Simulation summary

| compound | symmetry | method | remark | result |
|---|---|---|---|---|
| cubic perovskite PbMoO3 | - | HSE06 | - | cell volume 62.80 Å³; number of formula units Z 1; volume per atom 12.56 Å³ |
| Ca3VO4 | Pm-3m | PBEsol | - | cell volume (8 atoms) 99.12 Å³ |
| RbZn4P2Bi | #166 | SOGGA | - | unit cell volume (hexagonal axes) 539.8 Å³; number of formula units Z 3 |
| beta-TeO2 | #61 | HSE06 | - | unit-cell volume (24 atoms) 398.6 Å³ |
| GeSiO4 | #15 | HSE06 | - | volume of the unit cell (48 atoms) 594.2 Å³; volume per atom 12.38 Å³ |
| CClF3 | Cmc21 | HSE06+D3 | doubtful: two programs disagree under rVV10 | conventional cell volume 337.6 Å³; number of formula units Z 4; volume per atom 16.88 Å³ |
| FeTi2BiO6 | #107 | PET-OMat-S (machine-learned potential) | - | cell volume (20 atoms) 290.6 Å³ |
| AgInGeSe4 | #82 | AM05 | - | cell volume V (Z = 2) 366.8 Å³ |
| Ti2Te3 | #148 | SevenNet-0 (machine-learned potential) | - | unit-cell volume (hexagonal axes, Z = 6) 758.1 Å³ |
| Nb3VC2N2 | #160 | r2SCAN | - | conventional cell volume (hexagonal axes) 251.6 Å³; number of formula units Z 3 |
| Zr4Sc2C3 | #12 | HISS | - | volume of the unit cell 309.1 Å³; number of atoms in the cell 18 |
| Cr3Si-type Mo3Si | - | CHGNet 0.3.0 (machine-learned potential) | - | cell volume 119.6 Å³; number of formula units Z 2 |
| rock-salt CuI | - | r2SCAN | - | unit-cell volume (Z = 4) 186.5 Å³; volume per atom 23.31 Å³ |
| MgZr2O5 | #63 | HSE06 | - | unit cell volume 428.8 Å³; number of atoms in the cell 32; volume per atom 13.40 Å³ |
| KScO2 | #194 | r2SCAN | - | unit cell volume 109.0 Å³; number of atoms in the cell 8 |
| MnSeO3 | #14 | r2SCAN+U | - | volume of the unit cell (Z = 8) 600.0 Å³ |
| VNiPt2 | #59 | r2SCAN | - | volume of the unit cell 107.1 Å³; number of formula units Z 2 |
| TiCoNi6 | #123 | PBEsol | - | unit cell volume 86.73 Å³; number of formula units Z 1 |
| Mg3AlMo4N8 | #194 | r2SCAN | - | conventional cell volume (Z = 2) 305.0 Å³ |
| ZrTiPd6 | #194 | HISS | - | volume of the conventional unit cell (16 atoms) 243.9 Å³ |
| Sc3InN4 | C2/m | MACE-MPA-0 (machine-learned potential) | - | cell volume V (16 atoms) 188.1 Å³ |
| β-NaS | #194 | PET-MAD-S 1.6+D3(BJ) (machine-learned potential) | - | unit cell volume (8 atoms) 169.6 Å³ |
| MgZn2Se3 | #44 | MACE-MPA-0 (machine-learned potential) | - | unit cell volume (Z = 2) 298.3 Å³ |
| Rb2NbF4 | I4/mmm | r2SCAN | - | cell volume 257.2 Å³; number of atoms in the cell 14 |